Simulation summary

Ba4CaZr5O15 (P4/mmm); r2SCAN meta-GGA; shear modulus: 92.0 GPa; Young's modulus: 232 GPa; Poisson ratio: 0.26; density: 5.82 g/cm³; hydrostatic bulk modulus: 164 GPa; universal anisotropy index: 0.25
Hf$_{2}$RhAu (C2/m, monoclinic); r2SCAN meta-GGA; shear modulus: 51.2 GPa; Young's modulus: 139 GPa; Poisson ratio: 0.36; density: 14.5 g/cm³; hydrostatic bulk modulus: 160 GPa; universal anisotropy index: 2.1
Fe$_{2}$Ru$_{3}$RhSn$_{2}$ (Amm2, orthorhombic); r2SCAN meta-GGA; shear modulus: 30 GPa; Young's modulus: 85 GPa
cubic SrF$_{2}$; r2SCAN meta-GGA; shear modulus: 35.6 GPa; Young's modulus: 92.0 GPa; Poisson ratio: 0.29; density: 4.30 g/cm³; hydrostatic bulk modulus: 74.4 GPa; universal anisotropy index: 0.04 [experiment: shear modulus = 34.91 GPa (fluorite, 295 K, Hill average of single-crystal constants, ultrasonic pulse), Young's modulus = 89 GPa, Poisson's ratio = 0.29 (cubic, polycrystal, 293 K), density = 4.24 g/cm³ (fluorite), bulk modulus = 70.6 GPa (260 K, from single-crystal elastic constants)]